First-principles data

compound; symmetry; theory; result
monoclinic intermetallic Ni3AlAg2Cu9; Cm; EAM (force field); "volume of the conventional unit cell 388.3 Å³; number of atoms in the cell 30; volume per atom 12.94 Å³"
orthorhombic intermetallic Ti2VIn; Cmcm; r2SCAN meta-GGA; "volume of the conventional unit cell (Z = 4) 282.6 Å³; volume per atom 17.66 Å³"
galena (PbS); Fm-3m; DFT (PBEsol); volume of the conventional unit cell (8 atoms) 205.6 Å³
trigonal PdAuSb2 (palladium gold antimonide); P-3m1; HISS; "volume of the conventional unit cell (4 atoms) 87.64 Å³; volume per atom 21.91 Å³"